formula & functional & remark & result \\
\hline
cubic Mo (110) with a tetragonal NbIr (110) overlayer & r²SCAN+rVV10 & - & work of separation 5.54 J m-2; smallest cross-interface atomic separation 2.56 angstrom; contact potential difference Φ(film) − Φ(substrate) -0.05 eV \\
cubic YN (100) with a cubic Na$_{2}$Te (110) overlayer & r²SCAN+rVV10 & - & work of separation 0.482 J m-2; smallest cross-interface atomic separation 2.92 angstrom; interface dipole Δ 0.515 eV \\
hexagonal FeSn (0001) with a hexagonal Ti$_{3}$AlC$_{2}$ (0001) overlayer & r²SCAN+rVV10 & - & work of separation 4.41 J m-2; smallest cross-interface atomic separation 2.55 angstrom; contact potential difference Φ(film) − Φ(substrate) 0.0460 eV \\
rhombohedral Bi$_{4}$Te$_{3}$ (10$\bar{1}$1) with a cubic YSe (100) overlayer & r²SCAN+rVV10 & this method failed a lab check: work of separation & work of separation 1.03 J m-2 \\
F-43m YPtSb(110) on Fm-3m Mg2Ge(110) & r²SCAN+rVV10 & - & work of separation 1.83 J m-2; smallest cross-interface atomic separation 2.63 angstrom; interface dipole Δ 0.165 eV \\
cubic InP (100) with a cubic KZnF$_{3}$ (100) overlayer, coincidence cell 2 & r²SCAN+rVV10 & - & work of separation 1.11 J m-2; smallest cross-interface atomic separation 2.12 angstrom; interface dipole Δ 0.0515 eV \\
cubic GaN (110) with an orthorhombic BaTiO$_{3}$ (010) overlayer & r²SCAN+rVV10 & - & work of separation 1.28 J m-2; smallest cross-interface atomic separation 1.92 angstrom \\
tetragonal Cu$_{2}$ZnSnS$_{4}$ (100) with an orthorhombic Rh$_{2}$O$_{3}$ (100) overlayer, coincidence cell 2 & r²SCAN+rVV10 & - & work of separation 1.46 J m-2; smallest cross-interface atomic separation 1.93 angstrom; interface dipole Δ 0.0387 eV \\
I41/amd Sn(101) on Cmcm Zr3AlN(001) & r²SCAN+rVV10 & - & work of separation 2.34 J m-2; smallest cross-interface atomic separation 2.99 angstrom; contact potential difference Φ(film) − Φ(substrate) 0.653 eV \\
interface between Ta (110) and SnO2-terminated BaSnO$_{3}$ (001) & r²SCAN+rVV10 & this method failed its lab check & work of separation 2.93 J m-2; work of adhesion W$_{ad}$ (at most 2γ_metal) 2.93 J m-2; contact angle 89 deg \\
orthorhombic Rb$_{2}$P$_{3}$ (011) with an orthorhombic BaTiO$_{3}$ (100) overlayer & r²SCAN+rVV10 & - & work of separation 0.784 J m-2; smallest cross-interface atomic separation 2.71 angstrom; interface dipole Δ 1.70 eV \\
P-62m Yb3Si5(10-10) on Fm-3m Rb2PtCl6(111) & r²SCAN+rVV10 & this method failed a lab check: work of separation & work of separation 1.25 J m-2 \\
Fm-3m Au(110) on P-4m2 InGaP2(100) [zincblende (110)] & r²SCAN+rVV10 & this method failed a lab check: work of separation & work of separation 1.63 J m-2 \\
monoclinic CaGa$_{4}$O$_{7}$ (100) with a cubic Cr$_{3}$Si (111) overlayer & r²SCAN+rVV10 & this method failed a lab check: work of separation & work of separation 2.75 J m-2 \\
interface between Zn (0001) and NbB (111) & r²SCAN+rVV10 & - & work of separation 2.59 J m-2; work of adhesion W$_{ad}$ (at most 2γ_metal) 1.15 J m-2; contact angle 0 deg; interfacial distance 1.89 angstrom \\
tetragonal ZnSnP$_{2}$ (100) with a cubic Ge (100) overlayer, coincidence cell 2 & r²SCAN+rVV10 & - & work of separation 1.35 J m-2; min. cross-interface atomic distance 2.38 angstrom; interface dipole Δ -0.20 eV \\